Calculated properties

* hexagonal ScNbNi₆ (P6₃/mmc, No. 194), (0001) facet: RPBE ΔE_ads of undissociated H₂O at the RPBE level -0.54 eV